Calculated properties

| Compound | Symmetry | Theory | Result |
|---|---|---|---|
| Pd3AgZn | C2/m, no. 12 | r²SCAN | average QTAIM atomic volume of Pd 16.2 Å3; average QTAIM atomic volume of Ag 15.8 Å3; average QTAIM atomic volume of Zn 10.8 Å3 |
| CrAsO4 | Imma | r²SCAN+U | average QTAIM atomic volume of Cr 7.8 Å3; average QTAIM atomic volume of As 7.6 Å3; average QTAIM atomic volume of O 14.4 Å3 |
| SrAu10In | Pmmm, no. 47 | r²SCAN | average QTAIM atomic volume of Sr 18.8 Å3; average QTAIM atomic volume of Au 21.0 Å3; average QTAIM atomic volume of In 23.1 Å3 |
| SrPtIn5 | P4/mmm, no. 123 | r²SCAN | average QTAIM atomic volume of Sr 18.5 Å3; average QTAIM atomic volume of Pt 26.0 Å3; average QTAIM atomic volume of In 25.9 Å3 |
| Fe3(AsO4)2(O2)4 | P1 | r²SCAN+U | average QTAIM atomic volume of Fe 8.6 Å3; average QTAIM atomic volume of As 7.6 Å3; average QTAIM atomic volume of O 14.8 Å3 |
| Gd5Pb3 | P63/mcm, no. 193 | r²SCAN | average QTAIM atomic volume of Gd 23.2 Å3; average QTAIM atomic volume of Pb 42.8 Å3 |
| Sr3Pd3Cu2 | Cmcm, no. 63 | r²SCAN | average QTAIM atomic volume of Sr 19.7 Å3; average QTAIM atomic volume of Pd 28.3 Å3; average QTAIM atomic volume of Cu 19.1 Å3 |
| Fe3NiRh6 | P21/m, no. 11 | r²SCAN | average QTAIM atomic volume of Fe 10.2 Å3; average QTAIM atomic volume of Ni 10.7 Å3; average QTAIM atomic volume of Rh 15.1 Å3 |
| K2YCrSe4 | P2/m, no. 10 | r²SCAN+rVV10 | average QTAIM atomic volume of K 21.1 Å3; average QTAIM atomic volume of Y 14.8 Å3; average QTAIM atomic volume of Cr 11.8 Å3; average QTAIM atomic volume of Se 34.8 Å3 |
| MoGa2 | Cmcm, no. 63 | r²SCAN | average QTAIM atomic volume of Mo 16.5 Å3; average QTAIM atomic volume of Ga 14.4 Å3 |
| α-alane (AlH3) | - | r²SCAN | average QTAIM atomic volume of Al 4.5 Å3; average QTAIM atomic volume of H 9.6 Å3 |
| Rb2HgAcF8 | P-1, no. 2 | r²SCAN | average QTAIM atomic volume of Rb 24.9 Å3; average QTAIM atomic volume of Hg 16.8 Å3; average QTAIM atomic volume of Ac 21.9 Å3; average QTAIM atomic volume of F 15.8 Å3 |
| MgMnF6 | R-3, no. 148 | r²SCAN+U | average QTAIM atomic volume of Mg 4.5 Å3; average QTAIM atomic volume of Mn 6.1 Å3; average QTAIM atomic volume of F 13.8 Å3 |
| ScMo2O7F | P2/c, no. 13 | r²SCAN | average QTAIM atomic volume of Sc 8.2 Å3; average QTAIM atomic volume of Mo 9.2 Å3; average QTAIM atomic volume of O 14.2 Å3; average QTAIM atomic volume of F 15.9 Å3 |
| Y2Ru2Sn | Immm, no. 71 | r²SCAN | average QTAIM atomic volume of Y 15.9 Å3; average QTAIM atomic volume of Ru 25.1 Å3; average QTAIM atomic volume of Sn 25.4 Å3 |
| La2BiTe | R-3m, no. 166 | r²SCAN+rVV10 | average QTAIM atomic volume of La 25.0 Å3; average QTAIM atomic volume of Bi 46.1 Å3; average QTAIM atomic volume of Te 44.0 Å3 |
| Zr2PdPtCu2In2 | P-4m2, no. 115 | r²SCAN | average QTAIM atomic volume of Zr 13.8 Å3; average QTAIM atomic volume of Pd 20.5 Å3; average QTAIM atomic volume of Pt 23.2 Å3; average QTAIM atomic volume of Cu 15.2 Å3; average QTAIM atomic volume of In 17.8 Å3 |
| LiBaGaN2 | C2/m, no. 12 | r²SCAN | average QTAIM atomic volume of Li 2.8 Å3; average QTAIM atomic volume of Ba 24.6 Å3; average QTAIM atomic volume of Ga 10.7 Å3; average QTAIM atomic volume of N 16.7 Å3 |
| Cs3Er3US8 | R-3m | r²SCAN+rVV10 | average QTAIM atomic volume of Cs 36.1 Å3; average QTAIM atomic volume of Er 14.9 Å3; average QTAIM atomic volume of U 19.5 Å3; average QTAIM atomic volume of S 32.3 Å3 |
| Ti3PtN | Pm-3m, no. 221 | r²SCAN | average QTAIM atomic volume of Ti 9.5 Å3; average QTAIM atomic volume of Pt 28.5 Å3; average QTAIM atomic volume of N 10.8 Å3 |
| Na2SrTa2O7 | I4/mmm, no. 139 | r²SCAN | average QTAIM atomic volume of Na 9.4 Å3; average QTAIM atomic volume of Sr 15.6 Å3; average QTAIM atomic volume of Ta 8.9 Å3; average QTAIM atomic volume of O 15.4 Å3 |
| CoCN2 | P63/mmc, no. 194 | r²SCAN | average QTAIM atomic volume of Co 9.2 Å3; average QTAIM atomic volume of C 6.0 Å3; average QTAIM atomic volume of N 12.8 Å3 |
| Mo3Ir | Pm-3n | r²SCAN | average QTAIM atomic volume of Mo 14.0 Å3; average QTAIM atomic volume of Ir 19.2 Å3 |
| Ag2AuGeSe4 | I-4, no. 82 | r²SCAN+rVV10 | average QTAIM atomic volume of Ag 22.8 Å3; average QTAIM atomic volume of Au 26.2 Å3; average QTAIM atomic volume of Ge 16.5 Å3; average QTAIM atomic volume of Se 28.1 Å3 |